VZrTiN$_3$ (P3m1, trigonal) / MACE-MPA-0 (machine-learned potential) / cell volume V 60.74 Å³ / number of formula units Z 1
YNiB$_4$ (Cmmm, orthorhombic) / r2SCAN / volume of the unit cell 230.6 Å³ / number of atoms in the cell 24